Simulation summary

When amorphous ZnO-Al2O3-Ga2O3 (22.7 mol% Al2O3 and 10.7 mol% Ga2O3, balance ZnO) is calculated with r2SCAN+rVV10 (remark: a learned potential made the glass), the ρ is 4.600 g/cm³, the Young's modulus is 113.947 GPa, the average coordination number of the cations is 4.311, the average bond length is 1.902 Å and the E_form is -2.258 eV per atom.
We ran r2SCAN+rVV10 on NiRb2Te2 (C2/m, No. 12) and found that its mass density is 4.91 g/cm³, its formation energy with respect to competing phases is 36 meV per atom and its cohesive energy is 3.09 eV per atom.